zinc-blende SiGe (space group F-43m)
functional: DFT-PBE
volume of the conventional unit cell: 177.0 Å³
number of atoms in the cell: 8

Ti$_{4}$BN$_{3}$ (space group Pm$\bar{3}$m, #221)
functional: DFT (LDA)
volume of the conventional unit cell (8 atoms): 75.69 Å³